Q: What does GGA-PBEsol give for rhombohedral Ag₂F₆RbRh [R3̄, no. 148]?
A: The volume of the unit cell (hexagonal axes) is 492.1 Å³ and the number of formula units Z is 3.

Q: What does SevenNet-l3i5 (machine-learned potential) give for cubic BPt₆Ti₂ [Fm3̄m, no. 225]?
A: The conventional cell volume (Z = 4) is 545.8 Å³ and the volume per atom is 15.16 Å³.

Q: What does MACE-MPA-0+D3(BJ) (machine-learned potential) give for monoclinic AuI₄In [C2/m, no. 12]?
A: The volume of the conventional unit cell (12 atoms) is 413.9 Å³.

Q: What does r²SCAN give for monoclinic Na₂AcCmPo₄ [P2/m, no. 10]?
A: The volume of the conventional unit cell is 299.9 Å³ and the number of atoms in the cell is 8.

Q: What does PET-OMat-S (machine-learned potential) give for pyrite-type platinum diphosphide?
A: The unit cell volume (12 atoms) is 189.8 Å³ and the volume per atom is 15.81 Å³.

Q: What does HSE give for cubic AlLa₃S [Pm3̄m, no. 221]?
A: The unit-cell volume (5 atoms) is 163.8 Å³.

Q: What does HSE give for orthorhombic FeW₃ [Cmmm, no. 65]?
A: The cell volume V is 120.8 Å³, the number of formula units Z is 2 and the volume per atom is 15.10 Å³.

Task: estimate the r²SCAN result for triclinic F₆HgNa₂Pd [P1, no. 1].
Answer: volume of the unit cell 144.8 Å³, number of formula units Z 1 and volume per atom 14.48 Å³

Task: estimate the RPBE result for orthorhombic MoW [Cmmm, no. 65].
Answer: volume of the unit cell 64.87 Å³ and number of formula units Z 2

Q: What does r²SCAN give for triclinic Ge₃HfMg₄O₁₂ [P1̄, no. 2]?
A: The unit cell volume (Z = 1) is 194.2 Å³.

Task: estimate the r2SCANh result for luzonite-type Ga₃InN₄.
Answer: conventional cell volume 98.00 Å³ and number of formula units Z 1

Q: What does GGA-PBEsol give for orthorhombic AuBr₃Fr₄ [Cmmm, no. 65]?
A: The unit-cell volume (Z = 2) is 777.1 Å³.